- SiO2 glass, Gd replacing Si: HSE06 (remark: this method failed its lab check; a learned potential made the glass; HSE06 spreads holes too much in silica) CTL standard deviation across sites, (0/-1), relative to E_VBM 0.40 eV
- LaAlO3 glass, Zr replacing La: HSE06 (remark: this method failed its lab check; a learned potential made the glass) CTL standard deviation across sites, (+1/0), relative to E_VBM 0.20 eV, CTL standard deviation across sites, (0/-1), relative to E_VBM 0.28 eV, CTL standard deviation across sites, (+1/-1), relative to E_VBM 0.17 eV
- amorphous La2O3, interstitial Au: HSE06 (remark: this method failed its lab check; a learned potential made the glass) CTL standard deviation across sites, (+3/+2), relative to E_VBM 0.51 eV, CTL standard deviation across sites, (+2/+1), relative to E_VBM 0.41 eV, CTL standard deviation across sites, (+1/0), relative to E_VBM 0.43 eV, CTL standard deviation across sites, (0/-1), relative to E_VBM 0.34 eV, CTL standard deviation across sites, (+3/+1), relative to E_VBM 0.44 eV, CTL standard deviation across sites, (+1/-1), relative to E_VBM 0.31 eV
- amorphous Al2SiO5, interstitial Na: HSE06 (remark: this method failed its lab check; a learned potential made the glass; HSE06 spreads holes too much in silica; the carrier often lies away from the defect) CTL standard deviation across sites, (+1/0), relative to E_VBM 0.37 eV
- TiO2 glass, Os replacing Ti: HSE06 (remark: this method failed its lab check; a learned potential made the glass) CTL standard deviation across sites, (+2/+1), relative to E_VBM 0.24 eV, CTL standard deviation across sites, (+1/0), relative to E_VBM 0.04 eV, CTL standard deviation across sites, (0/-1), relative to E_VBM 0.12 eV, CTL standard deviation across sites, (-1/-2), relative to E_VBM 0.16 eV, CTL standard deviation across sites, (0/-2), relative to E_VBM 0.10 eV
- SiN1.333 glass, Ce replacing Si: HSE06 (remark: this method failed its lab check in oxides; a learned potential made the glass) CTL standard deviation across sites, (0/-1), relative to E_VBM 0.71 eV
- Ta2O5 glass, Zr replacing Ta: HSE06 (remark: this method failed its lab check; a learned potential made the glass; the carrier often lies away from the defect) CTL standard deviation across sites, (-1/-2), relative to E_VBM 0.13 eV
- amorphous InGaZnO4, Sn on In's site: HSE06 (remark: this method failed its lab check; a learned potential made the glass; only 3 of 6 sites gave a value; often metastable) CTL standard deviation across sites, (+1/0), relative to E_VBM 0.07 eV